formula	space group	functional	result
tetragonal LuCa2GeN	P4/mmm	BLYP	unit cell volume (5 atoms) 108.4 Å³
monoclinic ZrCaGe2O7	C2	r²SCAN	conventional cell volume 295.5 Å³; number of formula units Z 2
orthorhombic GaYN2	Pmc21	PET-OMat-S (machine-learned potential)	unit-cell volume (Z = 2) 118.0 Å³
monoclinic C6H11Cl3O2	P21	r2SCAN+rVV10	unit-cell volume 440.0 Å³; number of atoms in the cell 44; volume per atom 10.00 Å³